Computed values

[DFT-r2SCAN] Hf6WZn5 (space group Cmmm): N_5d(E_F) of Hf in states/(eV·Hf atom) = 0.95, N_5d(E_F) of W in states/(eV·W atom) = 0.28, N_3d(E_F) of Zn in states/(eV·Zn atom) = 0.018
[DFT-r2SCAN] CuRhFe (space group #129): N_3d(E_F) of Fe in states/(eV·Fe atom) = 0.39, N_4d(E_F) of Rh in states/(eV·Rh atom) = 0.58, N_3d(E_F) of Cu in states/(eV·Cu atom) = 0.17
[DFT-r2SCAN] Ag5Au6Al (space group Cmmm): N_4d(E_F) of Ag in states/(eV·Ag atom) = 0.047, N_5d(E_F) of Au in states/(eV·Au atom) = 0.089, N_3p(E_F) of Al in states/(eV·Al atom) = 0.47
[DFT-r2SCAN] CoNi (space group Pmmn): N_3d(E_F) of Co in states/(eV·Co atom) = 0.70, N_3d(E_F) of Ni in states/(eV·Ni atom) = 0.90
[DFT-r2SCAN] Rh5Mn (space group #38): N_3d(E_F) of Mn in states/(eV·Mn atom) = 0.61, N_4d(E_F) of Rh in states/(eV·Rh atom) = 1.45
[DFT-r2SCAN] Ta3V3Pt2 (space group Pmm2): N_5d(E_F) of Ta in states/(eV·Ta atom) = 0.46, N_3d(E_F) of V in states/(eV·V atom) = 0.99, N_5d(E_F) of Pt in states/(eV·Pt atom) = 0.25
[DFT-r2SCAN] Nb3Sc2Ge4 (space group #14): N_3d(E_F) of Sc in states/(eV·Sc atom) = 0.49, N_4d(E_F) of Nb in states/(eV·Nb atom) = 0.76, N_4s(E_F) of Ge in states/(eV·Ge atom) = 0.006, N_4p(E_F) of Ge in states/(eV·Ge atom) = 0.11
[DFT-r2SCAN] Tm6Mn23 (space group Fm-3m): N_5d(E_F) of Tm in states/(eV·Tm atom) = 0.52, N_3d(E_F) of Mn in states/(eV·Mn atom) = 0.28
[DFT-r2SCAN] Sn2Ru2La7 (space group #44): N_5d(E_F) of La in states/(eV·La atom) = 0.97, N_4f(E_F) of La in states/(eV·La atom) = 0.093, N_4d(E_F) of Ru in states/(eV·Ru atom) = 0.31, N_5s(E_F) of Sn in states/(eV·Sn atom) = 0.016, N_5p(E_F) of Sn in states/(eV·Sn atom) = 0.30
[DFT-r2SCAN] ZnRh2Ni5 (space group #69): N_3d(E_F) of Ni in states/(eV·Ni atom) = 0.66, N_4d(E_F) of Rh in states/(eV·Rh atom) = 0.80, N_3d(E_F) of Zn in states/(eV·Zn atom) = 0.012
[DFT-r2SCAN] In2Pd3Mg2 (space group #166): N_4d(E_F) of Pd in states/(eV·Pd atom) = 0.16, N_5s(E_F) of In in states/(eV·In atom) = 0.069, N_5p(E_F) of In in states/(eV·In atom) = 0.49
[DFT-r2SCAN] AgY4La3 (space group #123): N_5d(E_F) of La in states/(eV·La atom) = 0.71, N_4f(E_F) of La in states/(eV·La atom) = 0.081, N_4d(E_F) of Y in states/(eV·Y atom) = 0.71, N_4d(E_F) of Ag in states/(eV·Ag atom) = 0.044
[DFT-r2SCAN] Au3SrBa3 (space group #11): N_5d(E_F) of Ba in states/(eV·Ba atom) = 0.74, N_4d(E_F) of Sr in states/(eV·Sr atom) = 0.51, N_5d(E_F) of Au in states/(eV·Au atom) = 0.022
[r2SCAN+U] K5Ce2(SO4)6·H2O (space group #9): N_5d(E_F) of Ce in states/(eV·Ce atom) = 0.015, N_4f(E_F) of Ce in states/(eV·Ce atom) = 5.17, N_1s(E_F) of H in states/(eV·H atom) = 0.00, N_3p(E_F) of S in states/(eV·S atom) = 0.001, N_2p(E_F) of O in states/(eV·O atom) = 0.016
[DFT-r2SCAN] AlCuNi3La (space group #187): N_5d(E_F) of La in states/(eV·La atom) = 0.44, N_4f(E_F) of La in states/(eV·La atom) = 0.079, N_3d(E_F) of Ni in states/(eV·Ni atom) = 0.37, N_3d(E_F) of Cu in states/(eV·Cu atom) = 0.12, N_3p(E_F) of Al in states/(eV·Al atom) = 0.44
[DFT-r2SCAN] Cr2C (space group #162): N_3d(E_F) of Cr in states/(eV·Cr atom) = 0.36, N_2p(E_F) of C in states/(eV·C atom) = 0.054
[DFT-r2SCAN] Cu4La3Ge4 (space group #71): N_5d(E_F) of La in states/(eV·La atom) = 0.63, N_4f(E_F) of La in states/(eV·La atom) = 0.065, N_3d(E_F) of Cu in states/(eV·Cu atom) = 0.11, N_4s(E_F) of Ge in states/(eV·Ge atom) = 0.019, N_4p(E_F) of Ge in states/(eV·Ge atom) = 0.29
[DFT-r2SCAN] MnIrZn2 (space group Fm-3m): N_3d(E_F) of Mn in states/(eV·Mn atom) = 0.27, N_5d(E_F) of Ir in states/(eV·Ir atom) = 0.31, N_3d(E_F) of Zn in states/(eV·Zn atom) = 0.008
[DFT-r2SCAN] Pt3Zn2Ga (space group P-3m1): N_5d(E_F) of Pt in states/(eV·Pt atom) = 0.41, N_3d(E_F) of Zn in states/(eV·Zn atom) = 0.009, N_4s(E_F) of Ga in states/(eV·Ga atom) = 0.075, N_4p(E_F) of Ga in states/(eV·Ga atom) = 0.40
[DFT-r2SCAN] Sn4IrNi3Sc2 (space group #115): N_3d(E_F) of Sc in states/(eV·Sc atom) = 0.89, N_3d(E_F) of Ni in states/(eV·Ni atom) = 0.37, N_5d(E_F) of Ir in states/(eV·Ir atom) = 0.56, N_5s(E_F) of Sn in states/(eV·Sn atom) = 0.026, N_5p(E_F) of Sn in states/(eV·Sn atom) = 0.28
[r2SCAN+rVV10] Na4Ce3PaSe8 (space group R-3m): N_5d(E_F) of Ce in states/(eV·Ce atom) = 0.47, N_4f(E_F) of Ce in states/(eV·Ce atom) = 0.97, N_6d(E_F) of Pa in states/(eV·Pa atom) = 0.52, N_5f(E_F) of Pa in states/(eV·Pa atom) = 2.13, N_4p(E_F) of Se in states/(eV·Se atom) = 0.033
[DFT-r2SCAN] MgHf6Rh5 (space group Immm): N_5d(E_F) of Hf in states/(eV·Hf atom) = 0.61, N_4d(E_F) of Rh in states/(eV·Rh atom) = 0.40
[DFT-r2SCAN] Al8Cr4Si3 (space group #2): N_3d(E_F) of Cr in states/(eV·Cr atom) = 0.51, N_3p(E_F) of Al in states/(eV·Al atom) = 0.091, N_3p(E_F) of Si in states/(eV·Si atom) = 0.053
[DFT-r2SCAN] W4VSi10 (space group #139): N_3d(E_F) of V in states/(eV·V atom) = 1.05, N_5d(E_F) of W in states/(eV·W atom) = 0.29, N_3p(E_F) of Si in states/(eV·Si atom) = 0.040